Simulation summary

| compound | space group | theory | result |
|---|---|---|---|
| Co-Ni compound CoNi7 | Fm-3m | EAM (force field) | volume of the conventional unit cell 349.8 Å³; number of atoms in the cell 32 |
| Ti3Si5Sb | Pmmn | DFT (r2SCAN) | volume of the conventional unit cell (Z = 2) 276.7 Å³ |
| La2Fe2I (lanthanum iron iodide) | P63/mmc | DFT-PBE | volume of the conventional unit cell 261.1 Å³; number of atoms in the cell 10; volume per atom 26.11 Å³ |
| S3 Se1 W2 | P3m1 | GFN1-xTB (tight binding) | volume of the conventional unit cell 209.1 Å³; number of formula units Z 2; volume per atom 17.42 Å³ |
| Ge1 S1 Sb2 Te3 | R3m | rev-vdW-DF2 | volume of the conventional unit cell (hexagonal axes, Z = 3) 609.2 Å³ |
| Al2SbP | P-4m2 | DFT-PBE | volume of the conventional unit cell 100.8 Å³; number of formula units Z 1 |
| KZnScTe3 (potassium zinc scandium telluride) | Cmcm | DFT (r2SCAN) | volume of the conventional unit cell 754.1 Å³; number of atoms in the cell 24; volume per atom 31.42 Å³ |
| La-Rh-Pd compound LaRh2Pd4 | I4/mmm | DFT-PBEsol | volume of the conventional unit cell (Z = 2) 232.4 Å³ |
| B1 Li1 O5 U1 | P1 | r2SCAN+rVV10 | volume of the conventional unit cell (8 atoms) 94.00 Å³ |
| CdHgTe2 | P4/mmm | MACE-MPA-0 (machine-learned potential) | volume of the conventional unit cell (4 atoms) 117.6 Å³ |
| ordered Al0.75In0.25As | P-43m | DFT-PBE | volume of the conventional unit cell 199.1 Å³; number of atoms in the cell 8; volume per atom 24.89 Å³ |
| La3AcH8 (lanthanum actinium hydride) | Pm-3m | DFT (r2SCAN) | volume of the conventional unit cell 187.9 Å³; number of atoms in the cell 12 |
| Ba4Nb2O9 | P63/m | r2SCANh | volume of the conventional unit cell (Z = 2) 528.6 Å³; volume per atom 17.62 Å³ |
| CoVO3F2 | Cmcm | PBE+U | volume of the conventional unit cell 365.1 Å³; number of formula units Z 4 |
| La4AgAuSi4 | Cm | DFT-PBEsol | volume of the conventional unit cell 466.8 Å³; number of formula units Z 2; volume per atom 23.34 Å³ |
| lithium hexachlorohafnate (Li2HfCl6) | R-3 | rVV10 | volume of the conventional unit cell (hexagonal axes, Z = 3) 602.9 Å³ |
| Pd4HgSb12 | Im-3 | r2SCAN+rVV10 | volume of the conventional unit cell 855.4 Å³; number of formula units Z 2 |
| AcI2 (actinium iodide) | P-3m1 | r2SCAN+rVV10 | volume of the conventional unit cell 127.2 Å³; number of atoms in the cell 3 |
| CdAgCu | I4mm | DFT-PBEsol | volume of the conventional unit cell 94.78 Å³; number of formula units Z 2 |
| CsBiF6 | R-3 | DFT-PBEsol | volume of the conventional unit cell (hexagonal axes) 456.1 Å³; number of formula units Z 3 |
| ZrSnS4 | P-4m2 | DFT (LDA) | volume of the conventional unit cell 125.1 Å³; number of formula units Z 1; volume per atom 20.85 Å³ |
| YIr2B2 (yttrium iridium boride) | Fddd | DFT (r2SCAN) | volume of the conventional unit cell (Z = 8) 582.5 Å³ |
| CaLaRu4Ge4 (calcium lanthanum ruthenium germanide) | P4/mmm | HSE03 | volume of the conventional unit cell 183.7 Å³; number of atoms in the cell 10 |
| La-Os compound La2Os | Pnma | DFT (r2SCAN) | volume of the conventional unit cell (12 atoms) 332.2 Å³ |
| TiSn3S8 (titanium tin sulfide) | R-3m | PET-MAD-S 1.6 (machine-learned potential) | volume of the conventional unit cell (hexagonal axes, 36 atoms) 823.4 Å³ |
| WOF4 | P-1 | MS2 | volume of the conventional unit cell 392.4 Å³; number of atoms in the cell 24 |
| ordered Cd0.2Hg0.8S0.8Te0.2 | I-4m2 | DFT (r2SCAN) | volume of the conventional unit cell 552.9 Å³; number of atoms in the cell 20; volume per atom 27.65 Å³ |
| TbAcNi2Si4 (terbium actinium nickel silicide) | Amm2 | DFT (r2SCAN) | volume of the conventional unit cell 284.2 Å³; number of formula units Z 2; volume per atom 17.76 Å³ |
| Ge1 O2 Sn1 | P21 | DFT-PBEsol | volume of the conventional unit cell 127.3 Å³; number of formula units Z 2 |
| copper(II) metaborate (CuB2O4) | I41/amd | r2SCAN+U | volume of the conventional unit cell 569.5 Å³; number of formula units Z 8 |
| HgGa2Te4 | P212121 | r2SCAN+rVV10 | volume of the conventional unit cell (Z = 4) 894.3 Å³ |
| As3 Ge2 Sb1 Zn2 | C2 | hybrid DFT (HSE06) | volume of the conventional unit cell 386.4 Å³; number of formula units Z 2 |